Calculated properties

* Li2CdGeSe2Te2 (C2): HSE06 (remark: doubtful: it includes the strain energy of another functional's geometry) formation energy per atom -0.74 eV per atom
* Ag3Cu3P2S8 (P1): r2SCAN+rVV10 formation energy per atom -0.31 eV per atom
* AcNaSe2Sr2Te2 (P2/m): PBEsol formation energy per atom -1.69 eV per atom
* hafnium aluminum gallium nitride (Hf6AlGaN) (F-43m): PBEsol formation energy per atom -0.62 eV per atom
* TiPtAl2 (P4/mmm): HSE06 (remark: doubtful: it includes the strain energy of another functional's geometry) formation energy per atom -0.87 eV per atom
* P2Se5 (P2_1/c): HSE06 formation energy per atom -0.06 eV per atom
* AsBiCs3K2Rb (P3m1): vdW-DF2 formation energy per atom -0.44 eV per atom
* manganese fluoride (Mn3F8) (P-1): r2SCAN+U formation energy per atom -2.79 eV per atom
* Ba4Po3O10 (I4/mmm): r²SCAN formation energy per atom -2.04 eV per atom
* cadmium oxide (CdO) (P6_3/m): PBEsol formation energy per atom -0.94 eV per atom [lab value: CdO (NaCl structure, Fm-3m): formation enthalpy -61 kcal/mol, or -1.32 eV/atom]
* nickel palladium silicide (Ni3PdSi4) (Pmm2): r²SCAN formation energy per atom -0.39 eV per atom
* calcium rhenium oxide (Ca3ReO6) (P2_1/c): r²SCAN formation energy per atom -2.75 eV per atom
* yttrium gold aluminum silicide (Y3AuAl3Si2) (P-62m): HSE06 formation energy per atom -0.78 eV per atom
* Fe-Co-Pt compound Fe3CoPt12 (P4/mmm): r²SCAN formation energy per atom -0.26 eV per atom
* Ca-Y-Zn compound CaYZn4 (Immm): vdW-DF3-opt2 formation energy per atom -0.37 eV per atom
* CrO7SbTm2 (Imma): r2SCAN+U formation energy per atom -3.01 eV per atom